Simulation summary

Within r²SCAN+rVV10, Bi12Pt4Sr (Im-3) is found to have an imaginary part of the interband dielectric function at 3 eV of 13 and an imaginary part of the interband dielectric function at 5 eV of 6.2.
NbO2 (niobium(IV) oxide) (P-1) (at 600 K) was studied in r²SCAN (remark: metallic, and in good metals electrons carry most of the heat; the lattice part leaves out scattering by electrons, so may be too high), where its lattice thermal conductivity κL in the a direction equals 3.6 W/(m·K), its b-axis lattice thermal conductivity equals 3.8 W/(m·K) and its phonon thermal conductivity parallel to c equals 4.0 W/(m·K).
Al3Ag (P6_3/mmc) (on the lattice of RuAl3) was studied in OFR2, where its DOS near EF (about ±0.2 eV) equals 0.445 states/eV per atom.
Within r²SCAN, K2Cu2S3O12 (P2_12_12_1) is found to have a calculated direct band gap of 1.17 eV.
Within r²SCAN, HgNaFrF6 (P312) is found to have a magnitude of the spin contribution to the mercury magnetic moment in the presence of SOC of 0.57 μ_B and a magnitude of the spin contribution to the fluorine magnetic moment in the presence of SOC of 0.23 μ_B.
Within r²SCAN with HSE06 band edges, Pb replacing Bi (Pb_Bi) in BiB3F12 (P6_3/m) (in the growth that favours it most) is found to have a charge-state 0 formation energy (EF at the VB maximum) of 1.29 eV and a charge-state -1 formation energy (EF at the VB maximum) of 3.22 eV.
LiScO2 (lithium scandium oxide) (R-3m) (carriers: electrons) was studied in a thermal average over PBEsol's bands (fitted to HSE06's), where its m*_cond (electrons, HSE06 bands) equals 0.980 m₀.
SrScNpO6 (P-31c) was studied in r²SCAN shifted to the HSE06 gap + spin-orbit coupling, where its photon energy at which the direct absorption coefficient reaches 1 μm⁻¹ equals 2.89 eV, its calculated onset energy in excess of the band gap Eg equals 0.02 eV, its photon energy at which the direct absorption coefficient reaches 10 μm⁻¹ equals 4.03 eV, its absorption coefficient at 589 nm from direct transitions equals 0.00 per μm and its theoretical maximum power conversion efficiency of a 0.5 μm thick solar cell from direct absorption equals 5.5 %.
Within r²SCAN, γ-Ta2Ba4O9 (P6_3/m) is found to have a D_calc of 6.59 g/cm3 and an E_coh of 6.54 eV per atom.
CO2 (Pnma) was studied in r²SCAN+D3(BJ) (remark: doubtful), where its lowest Γ-point phonon frequency excluding acoustic modes (imaginary reported as negative) equals 44.61 cm-1.
Within r²SCAN, WV2Hf2O12 (Pbcn) is found to have a calculated electronic band gap of 3.6 eV.
Ga2In3PSb4 (Imm2) was studied in HSE06 (remark: doubtful: it includes the strain energy of another functional's geometry), where its heat of formation equals -0.2 eV per atom.
MgGaAlTeSe3 (P1) was studied in r²SCAN+rVV10 and r²SCAN (remark: signs depend on the cell's orientation), where its piezoelectric coefficient d21 equals 0.1 pC/N, its piezoelectric coefficient d22 equals -0.2 pC/N, its piezoelectric coefficient d23 equals 0.2 pC/N, its piezoelectric coefficient d24 equals -1.0 pC/N, its piezoelectric coefficient d25 equals -3.9 pC/N and its piezoelectric coefficient d26 equals 0.7 pC/N.
Within r²SCAN, Ga2B4N3P3 (P3m1) is found to have a DOS near EF (about ±0.4 eV) of 0.115 states/eV per atom.
Within r²SCAN, NbAu3S2Se2 (Cmm2) is found to have a mh* (harmonic average over directions) of 0.467 m₀, a Hill shear modulus of 18.72 GPa, an E_VRH of 48.00 GPa, a VRH Poisson's ratio of 0.282 and an aggregate compressional wave velocity VP of 2.957 km s⁻¹.
RuZr6As2 (P-62m) was studied in r²SCAN, where its principal EFG component Vzz at the Ru site equals 16.0 ×10²¹ V/m², its quadrupole asymmetry parameter for ruthenium equals 0.00, its absolute value of the nuclear quadrupole coupling constant of ruthenium equals 178 MHz, its highest nuclear quadrupole resonance frequency of ruthenium equals 53.5 MHz, its principal EFG component Vzz at the As site equals -1.32 ×10²¹ V/m² and its quadrupole asymmetry parameter for arsenic equals 0.00.
Within MACE-MPA-0 (machine-learned potential), NbCsK2O4 (I-4) (remark: without LO-TO splitting) is found to have a highest optical phonon frequency at Γ of 748 cm-1.
Gd replacing Al (Gd_Al) in 4H-aluminium nitride (P6_3mc) (site 2a at 0 0 0) was studied in r²SCAN with HSE06 band edges, where its emission bandwidth at 300 K for electron capture by a center of charge +1 equals 0.56 eV.
NbAgK2O4 (I-4) was studied in r²SCAN, where its calculated direct band gap equals 3.40 eV.
W2ScFeO8 (P-1) was studied in r²SCAN+U, where its heat of formation equals -2.5 eV per atom.
Within r²SCAN, AlScLa2S6 (P2_1/c) is found to have a single-crystal elastic constant C46 of 3.4 GPa.
Within r²SCAN, AlAuBaGe2 (I4mm) is found to have an ε1 at 633 nm of -4.7 and an imaginary part of the relative permittivity at 633 nm of 13.
Cs6TeI2Br2 (C2/m) was studied in r²SCAN+rVV10, where its calculated direct band gap equals 1.84 eV and its calculated Eg (with SOC) equals 1.67 eV.
orthorhombic Ruddlesden–Popper La-4310 (Cmce) was studied in r²SCAN (remark: the magnetic order is undecided), where its maximum on-site magnetic moment equals 1.30 μ_B, its magnetic polarization J equals 0.23 T, its unsigned degree of spin polarisation at EF equals 100 % and its FM stabilisation energy against the most favourable competing order equals 0.0 meV per magnetic atom.